First-principles data

## EuIn2As2 [P63/mmc]
r2SCAN+D3 results
magnetic moment: 7.0 μB per formula unit

## K3Hg2PtO6 [C2/m]
r2SCAN results
magnetic moment: 1.00 μB per formula unit